Computed values

HfTiSn (P4/nmm); r2SCAN; Ti quadrupolar coupling magnitude 2.55 MHz; highest zero-field quadrupole resonance frequency of the Ti nuclei 0.529 MHz; Sn-site Vzz -1.94 ×10²¹ V/m²; tin electric field gradient (EFG) asymmetry parameter 0.19
CuLa₂P₂O (#12), at 300 K; r2SCAN; third-order force as a percentage of the second-order force for classical thermal displacements 18; % of heat-carrying phonon scattering from 4ph processes 5; percentage contribution of tunneling to thermal conductivity 3